First-principles data

## PtSc6O12 (R-3)
r²SCAN results
mean Bader basin volume V_Bader of Pt: 11.3 Å3
mean Bader basin volume V_Bader of Sc: 8.5 Å3
mean Bader basin volume V_Bader of O: 12.8 Å3

## C1 Fe1 Ni1 Sc2 (P4/mmm, No. 123)
r²SCAN results
mean Bader basin volume V_Bader of Sc: 10.8 Å3
mean Bader basin volume V_Bader of Fe: 15.5 Å3
mean Bader basin volume V_Bader of Ni: 23.5 Å3
mean Bader basin volume V_Bader of C: 12.7 Å3

## La6Ir3Se (P21/m)
r²SCAN results
mean Bader basin volume V_Bader of La: 26.0 Å3
mean Bader basin volume V_Bader of Ir: 35.6 Å3
mean Bader basin volume V_Bader of Se: 37.0 Å3

## Au2 In1 Ti2 (P4/mbm, No. 127)
r²SCAN results
mean Bader basin volume V_Bader of Ti: 11.0 Å3
mean Bader basin volume V_Bader of Au: 23.8 Å3
mean Bader basin volume V_Bader of In: 22.1 Å3

## Pt1 Rh1 Sn4 (P4/mmm, No. 123)
r²SCAN results
mean Bader basin volume V_Bader of Rh: 21.1 Å3
mean Bader basin volume V_Bader of Pt: 24.5 Å3
mean Bader basin volume V_Bader of Sn: 21.4 Å3

## Au1 Mg1 Na1 Te2 (P2/c, No. 13)
r2SCAN+rVV10 results
mean Bader basin volume V_Bader of Na: 10.7 Å3
mean Bader basin volume V_Bader of Mg: 7.0 Å3
mean Bader basin volume V_Bader of Au: 32.1 Å3
mean Bader basin volume V_Bader of Te: 47.0 Å3

## Ag1 Ca2 Sr1 (Pnma, No. 62)
r²SCAN results
mean Bader basin volume V_Bader of Sr: 28.5 Å3
mean Bader basin volume V_Bader of Ca: 26.9 Å3
mean Bader basin volume V_Bader of Ag: 64.9 Å3

## Pt2 Rh1 Sn1 Y3 Zn2 (Amm2, No. 38)
r²SCAN results
mean Bader basin volume V_Bader of Y: 15.0 Å3
mean Bader basin volume V_Bader of Rh: 22.4 Å3
mean Bader basin volume V_Bader of Pt: 28.2 Å3
mean Bader basin volume V_Bader of Zn: 16.9 Å3
mean Bader basin volume V_Bader of Sn: 22.8 Å3

## LiV3O8 (P21/m)
r²SCAN results
mean Bader basin volume V_Bader of Li: 3.4 Å3
mean Bader basin volume V_Bader of V: 6.6 Å3
mean Bader basin volume V_Bader of O: 13.9 Å3

## MoIrSi (Pnma)
r²SCAN results
mean Bader basin volume V_Bader of Mo: 14.0 Å3
mean Bader basin volume V_Bader of Ir: 19.2 Å3
mean Bader basin volume V_Bader of Si: 9.3 Å3

## ScCoPdGa (F-43m)
r²SCAN results
mean Bader basin volume V_Bader of Sc: 9.8 Å3
mean Bader basin volume V_Bader of Co: 15.0 Å3
mean Bader basin volume V_Bader of Pd: 19.7 Å3
mean Bader basin volume V_Bader of Ga: 14.9 Å3

## ordered Hf0.5Zr1.5SnN (P3m1, No. 156)
r²SCAN results
mean Bader basin volume V_Bader of Hf: 14.0 Å3
mean Bader basin volume V_Bader of Zr: 14.6 Å3
mean Bader basin volume V_Bader of Sn: 27.1 Å3
mean Bader basin volume V_Bader of N: 12.5 Å3

## ordered Hf2Sn0.5Si0.5C (P-6m2, No. 187)
r²SCAN results
mean Bader basin volume V_Bader of Hf: 13.3 Å3
mean Bader basin volume V_Bader of Sn: 27.1 Å3
mean Bader basin volume V_Bader of Si: 22.6 Å3
mean Bader basin volume V_Bader of C: 14.0 Å3

## Cu2 Rh1 Sr1 (Pmmn, No. 59)
r²SCAN results
mean Bader basin volume V_Bader of Sr: 20.2 Å3
mean Bader basin volume V_Bader of Rh: 25.4 Å3
mean Bader basin volume V_Bader of Cu: 16.9 Å3

## SrCu2Sb2O4Se2 (I4/mmm)
r2SCAN+rVV10 results
mean Bader basin volume V_Bader of Sr: 15.5 Å3
mean Bader basin volume V_Bader of Cu: 12.5 Å3
mean Bader basin volume V_Bader of Sb: 19.1 Å3
mean Bader basin volume V_Bader of O: 13.8 Å3
mean Bader basin volume V_Bader of Se: 25.8 Å3

## Br1 Eu1 H1 S1 (P63mc, No. 186)
r2SCAN+rVV10 results
mean Bader basin volume V_Bader of Eu: 21.6 Å3
mean Bader basin volume V_Bader of H: 6.6 Å3
mean Bader basin volume V_Bader of S: 33.1 Å3
mean Bader basin volume V_Bader of Br: 41.0 Å3

## C18H12F3NO3 (P-1)
r2SCAN+rVV10 results
mean Bader basin volume V_Bader of C: 9.7 Å3
mean Bader basin volume V_Bader of H: 6.3 Å3
mean Bader basin volume V_Bader of O: 17.3 Å3
mean Bader basin volume V_Bader of N: 10.5 Å3
mean Bader basin volume V_Bader of F: 15.0 Å3

## Ba4 Br1 I2 In1 (P2/m, No. 10)
r2SCAN+rVV10 results
mean Bader basin volume V_Bader of Ba: 32.7 Å3
mean Bader basin volume V_Bader of In: 60.4 Å3
mean Bader basin volume V_Bader of I: 53.7 Å3
mean Bader basin volume V_Bader of Br: 41.7 Å3

## Ni1 Sn3 Sr1 (Pmn21, No. 31)
r²SCAN results
mean Bader basin volume V_Bader of Sr: 19.2 Å3
mean Bader basin volume V_Bader of Ni: 17.2 Å3
mean Bader basin volume V_Bader of Sn: 29.1 Å3

## U2Mo (Fmmm)
r²SCAN results
mean Bader basin volume V_Bader of U: 19.3 Å3
mean Bader basin volume V_Bader of Mo: 17.9 Å3

## Nb2N (diniobium nitride) (Pnnm, No. 58)
r²SCAN results
mean Bader basin volume V_Bader of Nb: 15.2 Å3
mean Bader basin volume V_Bader of N: 9.9 Å3

## Ag1 Al2 Au2 (P4/mbm, No. 127)
r²SCAN results
mean Bader basin volume V_Bader of Ag: 18.7 Å3
mean Bader basin volume V_Bader of Au: 25.7 Å3
mean Bader basin volume V_Bader of Al: 7.3 Å3

## SrPt(PO4)2 (C2/m)
r²SCAN results
mean Bader basin volume V_Bader of Sr: 17.6 Å3
mean Bader basin volume V_Bader of Pt: 12.0 Å3
mean Bader basin volume V_Bader of P: 2.9 Å3
mean Bader basin volume V_Bader of O: 14.5 Å3

## H2S (hydrogen sulphide) (Pbcm, No. 57)
r2SCAN+rVV10 results
mean Bader basin volume V_Bader of H: 6.3 Å3
mean Bader basin volume V_Bader of S: 29.5 Å3